Q: What does r2SCAN give for Mo14 Nb1 Ti1 [Cmmm] (uniaxially strained by -1.5% along [001])?
A: The density of electronic states g(E) within roughly 0.4 eV on either side of the Fermi level is 0.543 states/eV per atom and the σ (uniaxial, tension positive) is -4.479 GPa.

Task: estimate the HSE06 result for Sn replacing Si in Co1 Rh1 Si2 Sr1 [I-4m2] (1/10 substitution).
Answer: density of electronic states g(E) within roughly 0.4 eV on either side of the Fermi level 0.237 states/eV per atom

Task: estimate the r2SCAN result for Au1 Hf1 Nb1 Ta1 [I4/mmm].
Answer: density of electronic states g(E) within roughly 0.4 eV on either side of the Fermi level 0.815 states/eV per atom, highest zone-center phonon frequency of the computed cell 219.0 cm⁻¹ and excess enthalpy over a mechanical mixture of P4/mmm Ta2NbAu and P4/mmm Hf2NbAu -8.611 meV per atom

Q: What does TM give for TiGa4 [Im-3m]?
A: The density of electronic states g(E) within roughly 0.4 eV on either side of the Fermi level is 0.963 states/eV per atom.